Calculated properties

Formula	Space group	Method	Result
In3S4	Cmmm, #65	r²SCAN	cell volume (14 atoms) 318.2 Å³
BaSbBr	Fmmm, #69	GGA-PBE	conventional cell volume (Z = 8) 943.8 Å³
Rb2MgClBr3	Immm, #71	GGA-PBEsol	cell volume (Z = 2) 444.2 Å³
TlNpBr5	C2/c	r2SCAN+rVV10	cell volume (28 atoms) 964.3 Å³
BiMg2O4	Fd-3m	r²SCAN	conventional cell volume 689.9 Å³; number of atoms in the cell 56
Ti3Pt2Zn2	Cmmm, #65	r²SCAN	unit-cell volume (Z = 2) 211.4 Å³
CaCd2P2	P-3m1, #164	GGA-PBE	conventional cell volume (5 atoms) 113.7 Å³
CaCdAs	C2/m	GGA-PBEsol	volume of the conventional unit cell 298.8 Å³; number of atoms in the cell 12; volume per atom 24.90 Å³